Pd2Ti4Si3Ge (space group Amm2, no. 38) by hybrid DFT (HSE06) => unit cell volume 296.4 Å³, number of atoms in the cell 20
LuPdAs (space group P-62m) by DFT (r2SCAN) => cell volume (9 atoms) 165.4 Å³
Cd2YbSb2 (space group P-3m1, no. 164) by rVV10 => unit cell volume (5 atoms) 148.4 Å³
KRbIn2As2O (space group Cm) by SOGGA => unit cell volume 364.3 Å³, number of atoms in the cell 14